Computed values

Task: estimate the PET-OMAD-S (machine-learned potential) result for hexagonal WSi2 [P6222].
Answer: entropy at 298.15 K 69.42 J/(mol K)
Experimentally, WSi2 (I4/mmm) has a standard entropy of 15.3 cal/(mol K) (298 K).

Task: estimate the PBEsol result for PtS [P42/mmc].
Answer: entropy at 298.15 K 56.18 J/(mol K)
Experiment gives it a standard entropy of 55.06 J/(mol K) (298 K).

Q: What does PBEsol give for V$_2$BiScO$_8$ [I$\bar{4}$m2]?
A: The entropy at 298.15 K is 258.6 J/(mol K), the long-wavelength refractive index (mean over directions) is 2.362 and the birefringence (extraordinary less ordinary index) is 0.273.

Task: estimate the PBEsol result for W2IrPt [P4/mmm].
Answer: entropy at 298.15 K 143.00 J/(mol K)